Simulation summary

Crystal & Space group & System & Functional & Remark & Result & observed \\
\hline
CsAg3Se2 & C2/m & electrons & HSE06 + SOC & - & (S²σ/τ)_max at room temperature 1.9 ×10¹⁰ W/(m K² s); (S²σ/τ)_max at T = 600 K 5.1 ×10¹⁰ W/(m K² s) & - \\
CoNiPt2 & Pmmm, no. 47 & - & r2SCAN & - & ρ_calc 15.9 g/cm^3 & - \\
La3Ru4Ga4 & I-43m, no. 217 & - & r2SCAN & - & ε2 at 3 eV excluding the intraband (Drude) term 17; ε2 at 5 eV excluding the intraband (Drude) term 7.9 & - \\
Cs4LiCa3Br12 & Im-3m, no. 229 & - & r2SCAN+rVV10 & - & bare plasma frequency ωpl 0.74 eV; root mean square (RMS) electron velocity on the Fermi surface 1.03 ×10⁵ m/s; ρ0 × λ 97.4 ×10⁻¹⁶ Ω m²; spin polarization P of the electric current -83 % & - \\
Au3AgIn5 & I-4m2, no. 119 & (100) slab, 6.9 Å thick layer & PBEsol & - & WF 4.30 eV & - \\
Ba2Au4AlSi3 & P-4m2, no. 115 & - & r2SCAN & - & ε2 at 3 eV excluding the intraband (Drude) term 9.9; ε2 at 5 eV excluding the intraband (Drude) term 6.2 & - \\
Cs2NaRh3F12 & R-3m, no. 166 & - & r2SCAN & - & average electron effective mass 4.70 m0 & - \\
RhAs2 & P21/c & P on As's site, site 4e at 0.16 0.13 0.82, in the growth that favours it most & r2SCAN with HSE06 band edges & - & formation energy (EF = Eg/2) 0.04 eV & - \\
glassy HfSiO4 & - & Ge_Si defect, mean of the individual site values & HSE06 & this method failed its lab check; a learned potential made the glass; the carrier often lies away from the defect & trap level Et − Ev (+1/0) 0.69 eV; trap depth Ec − Et (+1/0) 5.25 eV & - \\
BaCrO4 & Pnma & - & r2SCAN & - & ρ_calc 4.55 g/cm^3; signed distance to the hull of all other phases (positive above) -177 meV/atom; crystal binding energy relative to isolated atoms 5.40 eV/atom & density = 4.5 g/cm³ (288 K, printed as specific gravity) \\
SiO2(100) [P41212] grown on MgWO4(010) [P2/c] & - & - & r2SCAN+rVV10 & - & shortest interatomic distance across the interface 1.69 Å & - \\
SbNOF6 & P1, no. 1 & - & HSE06 & - & calculated bandgap 5.29 eV & - \\